compound & symmetry & system & experiment & theory & remark & result \\
\hline
tetragonal GeMnO$_6$Sn & No. 102 & - & - & r²SCAN+U & - & Curie temperature 18 K; mean field temperature 28 K; Curie Weiss temperature 28 K; magnon bandwidth 12 meV; spin wave stiffness 9.3 meV Å²; exchange stiffness 0.12 pJ/m \\
C6H14F2MoN2O4 & C2/c & - & - & r²SCAN+rVV10 & - & nearest neighbours (H–C) 1.09 Å; nearest neighbours (C–O) 1.26 Å; nearest neighbours (N–C) 1.32 Å; nearest neighbours (Mo–O) 1.70 Å; nearest neighbours (Mo–F) 1.90 Å \\
Ge & - & - & longitudinal speed of sound = 5.4 km/s, transverse speed of sound = 3.2 km/s (cubic), Debye temperature = 370 K (diamond structure, approximate value) & r²SCAN+rVV10 & - & longitudinal speed of sound 5.26 km/s; transverse speed of sound 3.22 km/s; Debye temperature 373 K \\
rhombohedral S$_2$Sn & No. 166 & Sn$_{S}$ center, 6c lattice site at (0, 0, 0.36) in reduced coordinates & - & HSE06 hybrid DFT & further charges may be stable & transition level above valence band (+4/0) 1.85 eV; transition level below conduction band (+4/0) 0.42 eV \\
KAuPSeS2 & C2/m, #12 & - & - & r²SCAN+rVV10 & - & electron density of states mass 0.70 m_e; effective density of conduction states at 300 K 1.5e+19 per cm³; distance to the next conduction band 0.66 eV; hole mass 0.89 m_e; hole density of states mass 1.3 m_e; effective density of valence states at 300 K 3.6e+19 per cm³ \\
orthorhombic CoLaY & No. 71 & pressure: 4 GPa & - & HSE06 hybrid DFT & - & volume 24 Å³ per atom \\
orthorhombic Eu$_5$In$_2$Sb$_6$ & No. 55 & - & - & r²SCAN+rVV10 & - & magnetisation 0.99 T; spin polarisation at Fermi level 71 % \\
rhombohedral Ba$_3$La$_4$O$_9$ & No. 146 & - & - & MACE-MPA-0 (machine-learned potential) & - & shear modulus (Hill average) 29.92 GPa; Young's modulus (Hill average) 80.31 GPa; elastic constant C11 137.8 GPa; elastic constant C12 74.74 GPa; elastic constant C13 47.45 GPa; elastic constant C33 148.8 GPa \\
cubic AlCo$_6$Y$_{12}$ & No. 204 & - & - & r2SCAN meta-GGA & - & mean Bader charge (Y) 1.24 e; mean Bader charge (Co) -1.83 e; mean Bader charge (Al) -2.49 e \\
β-Al0.5In0.25Ga1.25O3/β-AlIn0.5Ga0.5O3 on β-Ga2O3(−201) & - & - & - & a dielectric-dependent hybrid + spin-orbit coupling & - & electron barrier from the first layer into the second 0.0249 eV; calculated first layer's gap 5.18 eV; calculated second layer's gap 5.13 eV \\
rhombohedral Ag$_4$P$_{10}$Pb & No. 160 & - & - & r²SCAN shifted to the HSE06 gap & - & refractive index at 589 nm (across c) 4.41; refractive index at 589 nm (along c) 4.09 \\
PdS2 & C2/m & at 600 K & - & r²SCAN+rVV10 & - & frequency below which heat is carried in 100 nm grains (50%) 80 cm-1; frequency below which heat is carried in 100 nm grains (90%) 153 cm-1 \\
tetragonal Cu$_2$Ti$_3$ & No. 139 & same cell size and shape as Zr$_3$Cu$_2$ & - & HSE12s+SOC & - & calculated band gap 0.0 eV \\
CaGa3Al4 & P4/mmm & on the lattice of SrGa3Al4 & - & DFT (PBEsol) & - & density of states within about 0.2 eV of the Fermi level 0.285 states/eV per atom \\
chalcopyrite ZnSiAs2 & I-42d & at 300 K & thermal conductivity = 0.14 W/(cm K) (300 K) & r2SCAN meta-GGA & - & lattice thermal conductivity 22 W/(m K); isotopically pure lattice thermal conductivity 23 W/(m K); lattice thermal conductivity in 100 nm grains 7.8 W/(m K); lattice thermal diffusivity 13 mm²/s; isochoric heat capacity 1.74 MJ/(m³ K); heat capacity weighted anharmonic linewidth percent of frequency 0.46 \\
TaC (100) [Fm-3m] grown on PtAs$_2$ (100) [Pa-3] & - & - & - & r²SCAN+rVV10 & this method failed a lab check: work of separation & work of separation 1.87 J/m² \\